Simulation summary

crystal	space group	functional	result
AcMn2H6	P6/mmm	DFT (r2SCAN)	magnetic moment 0.00 μB/formula unit
Nb₂S₉	No. 2	r²SCAN+rVV10	total spin moment 0.00 μB/formula unit
Pb₂Fe₃O₅	No. 10	PBE+U	total spin moment 0.00 μB/formula unit
YTaF₈	No. 2	r²SCAN+rVV10	magnetic moment 0.00 μB per formula unit
Ti₁₃Mo₄Pt₁₅N₆	No. 221	DFT (r2SCAN)	total magnetic moment 0.00 μB per formula unit
TiFeSb	No. 216	AM05	net magnetic moment 0.93 μB/formula unit
MoCd₆	No. 225	vdW-DF	net magnetic moment 0.12 μB per formula unit
NaGdSe2	R-3m	r²SCAN+rVV10	magnetic moment 0.00 μB per formula unit